DFT results

Compound  Space group  Case  Method  Remark  Result  expt.
TlAgSe2  P-31m  -  r²SCAN0  it relaxed far from the starting structure  calculated bandgap 0.76 eV  TlAgSe2 (phase not stated): band gap = 0.72 eV
ordered In0.25Al0.75As0.25Sb0.75  Amm2  -  HSE06  -  calculated bandgap 1.02 eV  -
Sc4Zn3Al  R-3m  -  r2SCAN  -  average net Bader charge per Sc atom 1.41 e; average net Bader charge per Zn atom -1.41 e; average net Bader charge per Al atom -1.41 e  -
Ga2TiS4  P-3m1  double counting: fixed, bands: pbesol, kelvin: 600  PBEsol+DMFT at 600 K with a fixed double counting  -  magnetic-ion PDOS normalized to the total DOS at the poorer DMFT gap edge (0 when the gap is absent or determined by a wide band) 0.00 %  -
LiSrAlF6  P-31c  -  r²SCAN+U ΔSCF, scaled to measurement  -  estimated energy of the first Ce³⁺ 4f–5d absorption band 4.47 eV  -
ScMnFeSi2  I-4m2  -  r2SCAN  -  per-atom electron population of the occupied Sc(3d) states 2.0; EF-referenced center of mass of the occupied Sc 3d partial DOS -2.23 eV; per-atom electron population of the occupied Mn(3d) states 5.9; EF-referenced center of mass of the occupied Mn 3d partial DOS -2.44 eV; per-atom electron population of the occupied Fe(3d) states 6.9; EF-referenced center of mass of the occupied Fe 3d partial DOS -2.43 eV  -
HfNb2Te2  I4/mmm  -  r²SCAN+rVV10  -  G-modulus 38.3 GPa; Young's modulus E 95.9 GPa; Poisson ratio (ν) 0.25; crystallographic density Dx 8.96 g/cm³; bulk modulus (K) 49.6 GPa; AU 3.2  -
La5NiGe2  Pbam  -  r2SCAN  -  real relative permittivity (n² − k²) at 633 nm 0.69; imaginary part of the relative permittivity at 633 nm 18  -
Ta2Rh2GaSb  I-42d  -  r2SCAN  -  average electron effective mass 0.35 m_0  -
Sr2Au7Zn12  P-6  -  r2SCAN  metallic, and in good metals electrons carry most of the heat  Pugh's ductility index (B/G) 3.90; P-wave velocity VP 3.34 km s⁻¹; shear wave velocity 1.46 km s⁻¹; average acoustic velocity 1.65 km s⁻¹; Debye temperature TD 187 K; minimum lattice thermal conductivity 0.51 W/m·K  -
Sc2CoSi2  C2/m  Sc(i) diffusion, path: the easiest that leads in all three directions  r²SCAN on a learned potential's paths  -  3D migration barrier 3.74 eV  -
BaAs2  Pc  holes  HSE06 + SOC  -  thermoelectric power at 900 K and a carrier density of 1e+18 cm⁻³ -33 μV/K; thermoelectric power at 900 K and a carrier density of 1e+19 cm⁻³ 493 μV/K; thermoelectric power at 900 K and a carrier density of 1e+20 cm⁻³ 364 μV/K; thermoelectric power at 900 K and a carrier density of 1e+21 cm⁻³ 169 μV/K  -
LaRu2Ge2B  P4/mmm  -  r2SCAN  -  average net Bader charge per La atom 1.50 e; average net Bader charge per Ru atom -0.30 e; average net Bader charge per Ge atom -0.28 e; average net Bader charge per B atom -0.33 e  -
Cd3BeS4  I-42m  -  HSE06  -  calculated smallest direct gap 2.75 eV; calculated band gap in the presence of spin-orbit coupling 2.72 eV  -
Mg3Ag2Ga  P4/mmm  -  r2SCAN  -  electronic DOS at the Fermi energy 0.27 per eV per atom  -
Ag3Au6In  P2_1/m  -  r2SCAN  -  electronic DOS at the Fermi energy 0.27 per eV per atom  -
olivine-type Ca2SnS4  -  conduction electrons  r²SCAN + SOC  -  thermoelectric power at 600 K and a carrier density of 1e+18 cm⁻³ -664 μV/K; thermoelectric power at 600 K and a carrier density of 1e+19 cm⁻³ -466 μV/K; thermoelectric power at 600 K and a carrier density of 1e+20 cm⁻³ -269 μV/K; thermoelectric power at 600 K and a carrier density of 1e+21 cm⁻³ -86 μV/K  -
Na6ZnCl8  Fm-3m  -  r2SCAN  -  distance to the convex hull 16 meV per atom; cohesive energy of the solid 3.17 eV per atom; crystallographic density Dx 2.35 g/cm³  -
CsRhMo2O8  P-3m1  -  r²SCAN + SOC  -  valence-band spin-splitting energy 0.00 meV; valence-band spin-splitting constant 0.00 eV Å; spin-orbit-induced spin splitting in the conduction band 0.00 meV; spin-splitting strength α in the conduction band 0.00 eV Å  -
InAlS2  C2  (100) surface, 10.0 Å film  HSEsol  -  conduction band minimum below the vacuum level 3.14 eV  -
ZnNi2AuN  P4/mmm  fixed MgNi2AuN cell  HSE06  doubtful; without LO-TO splitting  top zone-centre optical mode 558 cm-1  -
ordered Cd0.5Hg0.5Se0.5Te0.5  Pmm2  (010) biaxial strain, ε = +3%  PET-MAD-S 1.6+D3(BJ) (machine-learned potential)  -  atomic volume 32.7 A^3/atom  -
MoSiP3  P-3m1  temperature: 300  r²SCAN+rVV10  -  maximum over directions of the lattice thermal conductivity (LTC) at 300 K using r²SCAN with a dispersion correction 75.7 W/m·K; Tr(κL)/3 of the isotopically pure material at 300 K (BTE, r2SCAN functional) 55.73 W/m·K; four-phonon scattering rate of heat-carrying phonons normalized to their total rate at 300 K (Boltzmann equation, r2SCAN functional) 4.0 %; mean free path above which phonons carry half of the heat at 300 K (Boltzmann transport, r²SCAN) 140.3 nm; lattice contribution to the thermal conductivity along a at 300 K (Boltzmann transport, r2SCAN functional) 75.73 W/m·K; lattice contribution to the thermal conductivity along b at 300 K (Boltzmann transport, r2SCAN meta-GGA) 75.73 W/m·K  -
Na2ReF7  C2/c  -  r2SCAN  -  mean Bader atomic volume of sodium 8.7 Å3; mean Bader atomic volume of rhenium 9.6 Å3; mean Bader atomic volume of fluorine 14.2 Å3  -